Calculated properties

## Sc<sub>3</sub>AsTe (P2<sub>1</sub>/m)
r2SCAN results
magnetization M: 0.0 Bohr magnetons per atom

## Fr<sub>4</sub>FeGa<sub>3</sub>S<sub>8</sub> (P1)
r2SCAN+rVV10 results
magnetization M: 0.0 Bohr magnetons per atom

## Mn<sub>6</sub>InGaC<sub>2</sub> (Fm-3m)
AM05 results
magnetization M: 1.6 Bohr magnetons per atom

## C6H16Cl6N4O4Re (P-1)
r2SCAN+rVV10 results
magnetization M: 0.1 Bohr magnetons per atom

## Rb5RhSeO2 (P4/mmm)
LDA results
magnetization M: 0.2 Bohr magnetons per atom

## Sr<sub>2</sub>AuP (R-3m)
r2SCAN+rVV10 results
magnetization M: 0.0 Bohr magnetons per atom

## Sr<sub>3</sub>TiRuO<sub>7</sub> (I4mm)
r2SCAN results
magnetization M: 0.2 Bohr magnetons per atom

## LiSr<sub>3</sub>RuO<sub>6</sub> (R-3c)
r2SCAN results
magnetization M: 0.0 Bohr magnetons per atom

## TiIr<sub>2</sub>O<sub>7</sub> (P2/m)
r2SCAN+rVV10 results
magnetization M: 0.0 Bohr magnetons per atom

## Cs2IrCl4F2 (C2/m)
r2SCAN+rVV10 results
magnetization M: 0.0 Bohr magnetons per atom

## LaCeTh<sub>2</sub>N<sub>4</sub> (P2/m)
r2SCAN results
magnetization M: 0.0 Bohr magnetons per atom

## MgGeAs<sub>2</sub> (I-42d)
r2SCAN results
magnetization M: 0.0 Bohr magnetons per atom

## Ti<sub>4</sub>NbCN<sub>4</sub> (I4/mmm)
r2SCAN results
magnetization M: 0.0 Bohr magnetons per atom

## Cu<sub>3</sub>ZnNi<sub>4</sub>O<sub>12</sub> (Im-3)
r2SCAN+U results
magnetization M: 0.1 Bohr magnetons per atom

## K2LiMnCl6 (P-3m1)
r2SCAN+U+rVV10 results
magnetization M: 0.4 Bohr magnetons per atom

## Na<sub>2</sub>Cu(SO<sub>4</sub>)<sub>2</sub>·6H<sub>2</sub>O (P2<sub>1</sub>/c)
r2SCAN results
magnetization M: 0.0 Bohr magnetons per atom

## η-Hf<sub>4</sub>Ni<sub>2</sub>O
r2SCAN results
magnetization M: 0.0 Bohr magnetons per atom

## TlCuCrS3 (P21/m)
r2SCAN results
magnetization M: 0.4 Bohr magnetons per atom

## inverse spinel Fe<sub>2</sub>TiO<sub>4</sub> (Imma)
BLYP results
magnetization M: 0.0 Bohr magnetons per atom
measured: Fe2TiO4 (ulvöspinel, Fd-3m): saturation moment per atom 0.029 μB (in a saturating field, approximate; weak net moment of a nominal antiferromagnet)

## VW3S7Te (P3m1)
TASK results
magnetization M: 0.1 Bohr magnetons per atom

## La<sub>3</sub>AuIn<sub>2</sub> (P4/mmm)
r2SCAN results
magnetization M: 0.1 Bohr magnetons per atom

## CuAuF5 (C2/c)
r2SCAN+U+rVV10 results
magnetization M: 0.0 Bohr magnetons per atom

## BaBi (P-62m)
r2SCAN+rVV10 results
magnetization M: 0.0 Bohr magnetons per atom

## Rb<sub>3</sub>U<sub>2</sub>NpO<sub>9</sub> (P-3m1)
r2SCAN results
magnetization M: 0.0 Bohr magnetons per atom